Simulation summary

| crystal | symmetry | system | method | remark | result | lab value |
|---|---|---|---|---|---|---|
| Nb2CSSe | - | neutral Se vacancy in a sheet, 35-atom cell | MVS | doubtful | WF 5.44 eV | - |
| V<sub>6</sub>AlGe | #200 | - | HSE06 | - | computed bandgap 0.00 eV | - |
| Fe<sub>2</sub>RhPt | #65 | - | r2SCAN | - | N(E<sub>F</sub>) with SOC 0.55 per eV per atom; atomization energy per atom with SOC 5.15 eV per atom | - |
| TiTaGaC | #164 | - | MACE-MPA-0 (machine-learned potential) | - | lowest optical-branch frequency at the BZ center (negative for an imaginary mode) 73.55 cm^-1 | - |
| CoPd<sub>5</sub>P | #123 | - | r2SCAN | - | resistivity–mean free path product along the worst axis 16.9 ×10⁻¹⁶ Ω m²; current spin polarisation P 31 % | - |
| a-Ge<sub>38</sub>Te<sub>8.7</sub>S<sub>53.3</sub> | - | - | a learned potential | - | ρ 3.312 g/cm3; atomic density (N) 35.763 atoms/nm³; ⟨r⟩ 2.743 | - |
| Gd0.625Y0.375AlO3 | Pnma | random alloy | r2SCAN | - | mixing enthalpy 1.6 meV atom⁻¹; interaction parameter Ω 0.034 eV per shared site; mass density 6.66 g/cm3; unit-cell volume increase over the Vegard value 0.0 % | - |
| Ca<sub>2</sub>HfTaAs<sub>4</sub> | #10 | - | r2SCAN | - | Bader partial charge averaged over Ca sites 1.39 e; Bader partial charge averaged over Hf sites 1.84 e; Bader partial charge averaged over Ta sites 1.56 e; Bader partial charge averaged over As sites -1.55 e | - |
| M'-type terbium orthotantalate | - | - | r2SCAN | - | nearest-neighbour Ta–O distance 1.87 Å; nearest-neighbour Tb–O distance 2.30 Å | - |
| LaMgZn<sub>4</sub> | #191 | - | r2SCAN | - | spectral width of the indefinite-permittivity range 0.00 eV; average interband ε₂ between 800 and 2500 nm 38 | - |
| LaScGe | #139 | - | r2SCAN | metallic, and in good metals electrons carry most of the heat | Pugh ratio (K/G) 1.50; longitudinal sound velocity v<sub>L</sub> 4.73 km s⁻¹; speed of sound (transverse waves) 2.81 km s⁻¹; average speed of sound 3.11 km s⁻¹; Debye characteristic temperature 312 K; minimum phonon thermal conductivity 0.65 W/m-K | - |
| hexagonal MnAs | - | - | optB88-vdW | - | formation energy per atom -0.23 eV per atom | formation enthalpy = -14 kcal/mol (298 K) |
| Tl<sub>4</sub>Sb<sub>2</sub>S<sub>5</sub> | #8 | - | r2SCAN+rVV10 | - | distance to the convex hull 43 meV atom⁻¹; E<sub>coh</sub> 3.14 eV per atom; mass density 6.53 g/cm3; ΔH<sub>f</sub> (incl. SOC) -0.326 eV per atom | - |
| Cs<sub>2</sub>PdH<sub>4</sub> | #136 | +3.6% [001] uniaxial strain | PBEsol | without LO-TO splitting | highest-frequency Γ mode without LO–TO splitting 1865 cm^-1 | - |
| ordered FeSb<sub>0.5</sub>As<sub>1.5</sub> | #6 | - | r2SCAN | - | N(E<sub>F</sub>) with SOC 0.21 per eV per atom | - |
| Pb<sub>2</sub>O<sub>3</sub> | #148 | F substituting for O, in equilibrium with the host's decomposition products | r2SCAN+rVV10 with HSE06 band edges | further charges may be stable | E<sub>form</sub> at the VBM (q = +1) -0.47 eV; E<sub>form</sub> at the VBM (q = -1) 2.77 eV | - |